Computed values

Compound & Space group & System & measured & Theory & Remark & Result \\
\hline
MgPdF6(01-12)/PtF4(010) junction & - & - & - & r²SCAN+rVV10 & - & work of separation (WoS) 0.46 J/m²; shortest film–substrate distance 1.94 angstrom; interface dipole (ID) -2.55 eV \\
HT-clinoenstatite MgSiO3 & - & - & - & r2SCAN & - & average on-site force constant of Mg 173 N/m; average on-site force constant of Si 757 N/m; average on-site force constant of O 340 N/m \\
BiIn2Zn2 & P4/mbm, #127 & - & - & r2SCAN & - & real permittivity ε′ at 633 nm -35; Im(ε) at 633 nm 25 \\
Li5BiTe & P63/mmc & - & - & r²SCAN+D4 & - & mass density 4.03 g/cc \\
Pd6ZnBi & P4/mmm & - & - & r2SCAN & - & Pd–Pd nearest-neighbor distance 2.73 angstrom; NN Pd–Zn separation 2.73 angstrom; NN Pd–Bi separation 2.83 angstrom \\
ZnCu3Ca2P4 & P-4m2, #115 & - & - & r2SCAN & - & C11 143 GPa; C12 70.8 GPa; C13 60.4 GPa; C33 176 GPa; C44 51.6 GPa; C66 22.5 GPa \\
VAlSr2O5 & Ima2, #46 & - & - & r²SCAN+U and HSE06 & - & frequency ω of the strongest infrared-active mode 316 cm⁻¹; integrated molar absorption coefficient of the strongest IR band 1252 km/mol; ΣI_IR 7531 km/mol; ωLO,max 878 cm⁻¹ \\
CdZn3SeTe3 & Amm2 & - & - & Stillinger-Weber (force field) & - & V/N 28.2 Å³ per atom \\
corundum-type In2O3 & R-3c, #167 & - & density = 7.31 g/cm³ (rhombohedral); In2O3 (Ia-3): cohesive energy = 4.49 eV per atom & r2SCAN & - & mass density 7.23 g/cc; decomposition energy (negative if stable) 21 meV/atom; E_coh 4.49 eV per atom \\
FeCr2O8(NO2) & C2/m & - & - & r²SCAN+U+rVV10 & elastically unstable & C46 11.3 GPa \\
AgSbTeO6 & P-31c, #163 & - & - & r2SCAN & - & total magnetic moment per atom 0.00 μ_B/atom \\
Ga2RuCo & P4/mmm, #123 & - & - & r2SCAN & - & interband imaginary permittivity ε″ at 3 eV 12; interband imaginary permittivity ε″ at 5 eV 7.1 \\
CaMgVI6 & P312 & +2% biaxial strain in the (0001) plane & - & r²SCAN+D3(BJ) & - & highest spin magnetic moment among all atomic sites 2.803 μ_B; strain energy 4.635 meV/atom; direction-averaged in-plane stress σip (positive for tension) 1.004 GPa \\
WO3 & Cmcm, #63 & - & - & r2SCAN & has imaginary modes & lowest phonon frequency ω_min (imaginary shown as negative) -56 cm⁻¹; largest phonon frequency in the Brillouin zone 1088 cm⁻¹; highest longitudinal-optic mode frequency at the Brillouin zone centre 1013 cm⁻¹ \\
Ag3GaI4 & P1 & - & - & r²SCAN+rVV10 & - & mass density 5.69 g/cc; decomposition energy (negative if stable) 42 meV/atom; E_coh 2.61 eV per atom; density of states at the Fermi energy 0.04 per eV per atom \\
Ru3RhSn8 & P422 & +1% biaxial strain in the (100) plane & - & r2SCAN & without LO-TO splitting & highest phonon wavenumber at q = 0 (without LO–TO splitting) 223 cm⁻¹ \\